Computed values

| crystal | space group | system | observed | theory | remark | result |
|---|---|---|---|---|---|---|
| scandium gallium oxide (ScGaO$_{3}$) | P6$_{3}$cm, #185 | hole-type charge carriers | - | HSE06 + spin-orbit coupling | - | largest ratio of power factor to scattering time at 300 K 36 ×10¹⁰ W/(m K² s); largest ratio of power factor to scattering time at 600 K 52 ×10¹⁰ W/(m K² s); largest ratio of power factor to scattering time at 900 K 53 ×10¹⁰ W/(m K² s) |
| Na2BiInTe4 | P2/m | - | - | PBEsol | - | V/N 30.9 Å³ per atom |
| LiSn2SbTe4 | P2/m | - | - | r2SCAN+rVV10 | - | unscreened free-carrier plasma energy ħω_p 1.79 eV; smallest principal Drude plasma energy ħω_p 1.12 eV; lowest plasmon energy 15.33 eV; quasi-static Q$_{LSPR}$ (−ε$_{1}$/ε$_{2}$) at 633 nm 0.37; total solar absorptance of an opaque surface 36 %; VLT (10 nm film) 20 % |
| strontium zinc tin selenide (SrZnSnSe$_{4}$) | Ama2, #40 | - | SrZnSnSe4 (orthorhombic): band gap 2.14 eV | an optimally tuned hybrid with spin-orbit coupling | - | calculated band-gap energy 3.11 eV |
| NaLiZnSiSe$_{4}$ | Pc, #7 | - | - | r2SCAN | doubtful | hole effective mass (harmonic mean over directions) 1.434 m₀ |
| Cs2BeGeTe4 | C2/c | - | - | r2SCAN+rVV10 | - | lattice contribution to the thermal conductivity at 300 K, maximized over direction (Boltzmann equation, r2SCAN functional) 0.66 W/mK |
| iridium platinum zinc germanide (IrPtZn$_{4}$Ge$_{2}$) | P$\bar{6}$m2, #187 | - | - | r2SCAN | - | L* 76; a* (CIELAB colour) 1; CIE 1976 b* coordinate 0.00; CIELAB chroma C* 1 |
| (100)-oriented intermetallic Co$_{2}$NiAgAl$_{4}$ surface | Cmmm, #65 | 6.0 Å film | - | HSE06 | - | calculated band-gap energy 0.00 eV |
| La2FeIr4Sn3 | P-4m2 | - | - | PBEsol | - | calculated band-gap energy 0.00 eV |
| Tl3In2Cl2Br3 | Cm | +1.2% biaxial strain in the (001) plane | - | r2SCAN | - | strain-induced change in total energy 0.585 meV atom⁻¹; average in-plane stress (tensile positive) 0.225 GPa |
| Ba$_{5}$Sb$_{2}$AsO | Cmc2$_{1}$, #36 | - | - | r2SCAN+rVV10 | - | valence-band separation E$_{v1}$ − E$_{v2}$ within the VBM spin channel 0.00 eV |
| FeTe3O7Cl | P21/c | - | - | r2SCAN+U+rVV10 | - | ρ 4.87 g cm⁻³; energy relative to competing phases 10 meV atom⁻¹ |
| ordered In$_{0.8}$Al$_{0.2}$As | R3m, #160 | - | - | LDA | - | calculated band-gap energy 0.00 eV |
| copper hafnium sulfide (Cu$_{2}$HfS$_{3}$) | P2$_{1}$/m, #11 | - | - | r2SCAN+rVV10 | - | energy above the convex hull 93 meV atom⁻¹; E$_{coh}$ 4.96 eV atom⁻¹; ρ 5.84 g cm⁻³; E$_{form}$ (SOC) -0.927 eV atom⁻¹ |
| strontium lanthanum manganese oxide (Sr$_{4}$LaMn$_{5}$O$_{13}$) | Pm, #6 | - | - | r2SCAN+U | - | energy above the convex hull 2 meV atom⁻¹; ρ 5.60 g cm⁻³ |
| amorphous In$_{15}$As$_{45}$Se$_{40}$ (at.%) | - | - | - | r2SCAN+rVV10 | a learned potential made the glass | electronic contribution to the dielectric constant 10.4; static permittivity ε$_{s}$ 18.1 |
| elpasolite Rb$_{2}$NaAlF$_{6}$ | - | - | - | HSE06 | - | calculated minimum direct band gap 9.46 eV |
| intermetallic La$_{2}$RuAu | Amm2, #38 | - | - | r2SCAN | - | plasma energy ħω_p 3.54 eV; square root of the mean-square Fermi velocity 5.08 ×10⁵ m/s; ρ$_{0λ}$ product 20.6 ×10⁻¹⁶ Ω m²; lowest free-carrier plasma energy 3.49 eV; max. plasma freq. 3.57 eV; ρ$_{0λ}$ along the best axis 19.4 ×10⁻¹⁶ Ω m² |
| (110)-oriented Cu$_{2}$AlBSe$_{4}$ surface | I$\bar{4}$, #82 | Se-terminated, with CuAl beneath, from the bulk band edges | - | HSE06 | - | conduction band minimum below the vacuum level 3.18 eV |
| Ti5Co4Rh | P4/mmm | - | - | r2SCAN | - | log-log slope of magnetic moment versus volume 1.98; incompressibility K 169 GPa |
| magnesium tungsten oxide (MgWO$_{4}$) | Pbcn, #60 | - | - | r2SCAN | - | highest lattice vibrational frequency 946 cm-1; first moment of the normalized phonon density of states 405 cm-1; Debye characteristic temperature from the first moment of the phonon spectrum 776 K; largest phonon band gap 99 cm-1; energy of zero-point lattice vibrations 75.2 meV atom⁻¹; isochoric specific heat capacity (298 K) 0.398 J/g·K |
| intermetallic Pd$_{2}$VAl | P4/mmm, #123 | - | - | r2SCAN | - | V/N 14.4 Å³ per atom |
| intermetallic Cu$_{3}$Sn | R$\bar{3}$m, #166 | - | - | r2SCAN | - | shortest Cu–Cu distance 2.46 angstrom; first-neighbor distance r(Cu–Sn) 2.81 angstrom |
| Al$_{4}$N$_{2}$AsSb | Pmm2, #25 | +1% biaxial strain in the (100) plane | - | PET-OMAD-S (machine-learned potential) | doubtful: it relaxed to a cell whose proportions differ from the given one's by over 8% | strain-induced change in total energy 1.445 meV atom⁻¹; average in-plane stress (tensile positive) 1.250 GPa |
| ZnGa2TeSe3 | P1 | - | - | r2SCAN+rVV10 | - | compression modulus 44 GPa |
| AsSeS | P2$_{1}$, #4 | electrons as charge carriers | - | r2SCAN + spin-orbit coupling | The undoped crystal's own electrons and holes change the coefficient by 10 μV/K or more up to 10¹⁸ per cm³ at 900 K, and the second set's often at heavier doping and lower temperature too. Those values hang on the gap, and on giving electrons and holes the same relaxation time. r2SCAN usually makes a gap too narrow. HSE06 gives these bands a gap of 1.90 eV | largest ratio of power factor to scattering time at 300 K 12 ×10¹⁰ W/(m K² s); largest ratio of power factor to scattering time at 600 K 23 ×10¹⁰ W/(m K² s); largest ratio of power factor to scattering time at 900 K 29 ×10¹⁰ W/(m K² s) |
| Ba$_{4}$GeP | P4/mmm, #123 | +3.6% shear strain between [110] and [001] | - | OFR2 | - | DOS near E$_{F}$ (about ±0.2 eV) 0.670 states/eV per atom; strain-induced change in total energy 0.472 meV atom⁻¹; shear component of the stress tensor 0.246 GPa |
| ordered Hf$_{0.5}$Zr$_{0.5}$GeSb | P4mm, #99 | - | - | r2SCAN | - | ΔH$_{f}$ -0.58 eV atom⁻¹ |
| CrSb3(PO4)6 | R3 | - | - | r2SCAN+U | - | V/N 13.0 Å³ per atom |
| zirconium platinum aluminum antimonide (Zr$_{2}$Pt$_{2}$AlSb) | I$\bar{4}$2d, #122 | - | - | r2SCAN + spin-orbit coupling | The undoped crystal's own electrons and holes change the coefficient by 10 μV/K or more up to 10¹⁸ per cm³ at 900 K, and the second set's often at heavier doping and lower temperature too. Those values hang on the gap, and on giving electrons and holes the same relaxation time. HSE06 gives these bands a gap of 1.33 eV | 600 K conductivity-to-relaxation-time ratio (undoped) 0.00019 ×10¹⁸ per Ω m s; 900 K conductivity-to-relaxation-time ratio (undoped) 0.013 ×10¹⁸ per Ω m s |
| Ag4Zn2Al | Cmmm | - | - | r2SCAN | - | single-crystal elastic constant C44 42.5 GPa; single-crystal elastic constant C55 41.2 GPa; single-crystal elastic constant C66 51.4 GPa |
| BaS$_{3}$O$_{9}$ | P2$_{1}$, #4 | electrons as charge carriers | - | r2SCAN + spin-orbit coupling | The electrons are so heavy that they may hop rather than move in bands, which the calculation assumes | largest ratio of power factor to scattering time at 300 K 3.4 ×10¹⁰ W/(m K² s); largest ratio of power factor to scattering time at 600 K 2.6 ×10¹⁰ W/(m K² s); largest ratio of power factor to scattering time at 900 K 2.0 ×10¹⁰ W/(m K² s) |